Calculated properties

Q: What does r²SCAN give for rhombohedral Li₂PtP in R3m?
A: The DOS at EF is 0.27 per eV per atom.

Task: estimate the r2SCAN+rVV10 result for monoclinic Sr₅Ca₂Bi₅ in C2/m.
Answer: DOS at EF 0.27 per eV per atom

Task: estimate the r²SCAN result for orthorhombic Ti₅NbFe₆ in Immm.
Answer: DOS at EF 0.57 per eV per atom

Q: What does r²SCAN give for tetragonal YbAg₂Si₂ in I4/mmm?
A: The DOS at EF is 0.45 per eV per atom.

Q: What does r²SCAN give for tetragonal BaScMgSn₂ in I4̄m2?
A: The DOS at EF is 0.68 per eV per atom.

Task: estimate the r²SCAN result for tetragonal TiNbMoPd in P4mm.
Answer: DOS at EF 0.77 per eV per atom

Task: estimate the r²SCAN result for orthorhombic MgAu₃Zn₂ in Cmmm.
Answer: DOS at EF 0.23 per eV per atom

Q: What does r²SCAN give for tetragonal Pt₂CuSn in I4/mmm?
A: The DOS at EF is 0.25 per eV per atom.